According to r2SCAN+U, CdCrF$_5$Ga (Pmmm, #47) has a cell volume of 147.3 Å³, a number of formula units Z of 1 and a volume per atom of 18.41 Å³. At the DFT (PBEsol) level, Br$_2$Cl$_4$KRbZr (I-4, #82) shows a unit cell volume of 541.7 Å³ and a number of atoms in the cell of 18. According to r2SCAN meta-GGA, Cu2SbSe4 (P-42m) has a unit cell volume (7 atoms) of 169.2 Å³. According to r2SCAN+U, Co$_2$O$_4$Sr (P2$_1$/m, #11) has a unit cell volume (Z = 2) of 154.7 Å³. At the DFT-LDA level, CoIr (P4/mmm) shows a unit cell volume of 23.73 Å³ and a number of formula units Z of 1. At the DFT (PBEsol) level, Na$_2$Se$_3$Si (P2$_1$/c, #14) shows a unit cell volume of 615.3 Å³ and a number of atoms in the cell of 24. At the r2SCAN+rVV10 level, Y4SnTeSe2 (P2/m) shows a unit-cell volume (Z = 1) of 212.7 Å³. At the r2SCAN meta-GGA level, CNTiV (P4/mmm, #123) shows a unit cell volume (Z = 1) of 37.24 Å³. According to DFT-LDA, ordered BeZnS$_{1.5}$Se$_{0.5}$ (P3m1, #156) has a volume of the unit cell (8 atoms) of 135.2 Å³. According to MS0, silver aluminium oxide (AgAlO$_2$) (P6$_3$/mmc, #194) has a unit cell volume of 88.11 Å³ and a number of formula units Z of 2. At the r2SCAN meta-GGA level, Na6MgBr8 (Fm-3m) shows a unit-cell volume of 1652 Å³ and a number of formula units Z of 4. At the PBE+D3(BJ) level, S$_7$SeSn$_3$Ti (P3m1, #156) shows a cell volume V (Z = 1) of 264.3 Å³ and a volume per atom of 22.03 Å³. At the DFT (PBEsol) level, ordered Si$_{0.5}$Sn$_{0.5}$ (P6$_3$mc, #186) shows a conventional cell volume of 107.5 Å³, a number of atoms in the cell of 4 and a volume per atom of 26.87 Å³. According to r2SCAN+rVV10, GaGdGe$_6$In$_{10}$Te$_{36}$ (P1, #1) has a unit-cell volume (Z = 1) of 2026 Å³. At the DFT-LDA level, ordered MoS$_{0.75}$SeTe$_{0.25}$ (P3m1, #156) shows a unit-cell volume of 227.3 Å³ and a number of atoms in the cell of 12. According to r2SCAN meta-GGA, BaGa$_2$Sr (P2$_1$/m, #11) has a volume of the unit cell of 296.1 Å³, a number of formula units Z of 2 and a volume per atom of 37.01 Å³. According to r2SCAN+D3, I$_7$SeTa$_3$ (P3m1, #156) has a volume of the unit cell of 341.2 Å³ and a number of atoms in the cell of 11. At the PET-OMAD-S (machine-learned potential) level, CHf$_2$N$_3$Zr$_2$ (I4/mmm, #139) shows a unit cell volume of 188.7 Å³ and a number of atoms in the cell of 16. At the DFT (PBEsol) level, HgIn$_2$Te$_2$ (P2$_1$/m, #11) shows a unit cell volume (10 atoms) of 297.1 Å³. At the PET-OMAD-S (machine-learned potential) level, BaCsSb (P4/nmm, #129) shows a unit cell volume of 304.3 Å³, a number of atoms in the cell of 6 and a volume per atom of 50.72 Å³. According to vdW-DF3-opt2, andradite (Ca$_3$Fe$_2$O$_{12}$Si$_3$) has a unit-cell volume (Z = 8) of 1763 Å³ and a volume per atom of 11.02 Å³. According to MS1, GaSScSe$_2$TeZn (P1, #1) has a unit cell volume of 196.0 Å³ and a number of atoms in the cell of 7. According to r2SCAN meta-GGA, MgTaCo2 (P4/mmm) has a conventional cell volume of 57.28 Å³ and a number of formula units Z of 1. According to r2SCAN+rVV10, NaPaKr2Cl6 (P312) has a cell volume of 357.9 Å³ and a number of atoms in the cell of 10.